First-principles data

According to r2SCAN, Hf4O (space group Cmce) has a Hf 5d PDOS at EF (states/eV/Hf atom) of 0.48 and an O 2p PDOS at EF (states/eV/O atom) of 0.026.

According to PBEsol, monoclinic Ge2Bi2Te5 (space group Cm, No. 8) (biaxial ε∥ = +0.8%, (100) plane) has a strain energy per atom of 1.105 meV atom⁻¹ and an average in-plane stress (σxx + σyy)/2 (tensile > 0) of 0.758 GPa.

At the r2SCAN+rVV10 level, triclinic La4BiSbO10 (space group P-1, No. 2) (treated as non-magnetic) shows a ρ of 6.92 g cm⁻³ and a cohesive energy per atom of 6.15 eV/atom.

At the r2SCAN level, tetragonal La2Au3ZnGe4 (space group P-4m2, No. 115) shows an occupation n_3d per Zn atom of 9.9, a zinc 3d band centre (filled states only, Fermi level at zero) of -7.77 eV, an occupation n_4s per Ge atom of 1.5, a germanium 4s band centre (filled states only, Fermi level at zero) of -8.81 eV, an occupation n_4p per Ge atom of 3.1 and a germanium 4p band centre (filled states only, Fermi level at zero) of -3.50 eV.

At the r2SCAN level, monoclinic Ti2Ni3Pt4 (space group C2/m, No. 12) shows a minimum titanium–nickel bond distance d_min of 2.56 Å and a minimum nickel–platinum bond distance d_min of 2.61 Å.

According to r2SCAN, orthorhombic TaNbPd2B2 (space group Amm2, No. 38) has a density of states at the Fermi level with spin-orbit coupling of 0.40 per eV per atom.

At the r2SCAN level, tetragonal MoGaSi2 (space group P42/mnm, No. 136) shows a theoretical minimum direct band gap of 0.39 eV.

At the r2SCAN level, melilite-type Na2LiBe2F7(100) surface (F-terminated, with Na beneath, from the bulk band edges) shows a surface IP of 9.7 eV.

At the HSE06 + SOC level, free carriers (electrons) in monoclinic Sr3CaSn4O12 (space group Pm, No. 6) shows a 600 K Seebeck coefficient when doped to 1e+18 carriers per cubic centimeter of -450 μV K⁻¹, a 600 K Seebeck coefficient when doped to 1e+19 carriers per cubic centimeter of -256 μV K⁻¹ and a 600 K Seebeck coefficient when doped to 1e+20 carriers per cubic centimeter of -95 μV K⁻¹.

According to r2SCAN, A15 V3Ga(110) surface (terminated by a half layer of Ga, with 2 V beneath) has a shift of the outer Ga atoms toward the vacuum, relative to the slab midplane of -0.15 Å.

At the r2SCAN+U level, rhombohedral CaCoF6 (space group R-3, No. 148) shows a distance to the convex hull of 0.0 meV atom⁻¹ and a ρ of 3.37 g cm⁻³.

According to BLYP, neutral H_i in trigonal TlCdSbBr6 (space group P312, No. 149) (calculated in a cell of 27 atoms) has a total spin magnetic moment of the cell of 1 μB and a largest local spin magnetic moment μ_spin of 0.698 μB.

According to r2SCAN+rVV10, monoclinic C14H19NO3 (space group Cc, No. 9) has an enthalpy of formation of -0.3 eV/atom.

According to r2SCAN, amorphous Ni48B29P23 (remark: a learned potential made the glass) has a mass density of 6.06 g cm⁻³.

At the r2SCAN level, tetragonal PtRhO4 (space group I41md, No. 109) shows a mean atomic spin moment of rhodium including its induced spin density of 0.81 μB.

According to r2SCAN, cubic V2MoMn (space group Fm-3m, No. 225) has a plasma frequency of 5.47 eV, a Fermi velocity vF (rms) of 5.78 ×10⁵ m/s, a ρλ of 9.99 ×10⁻¹⁶ Ω m² and a transport spin polarization of -27 %.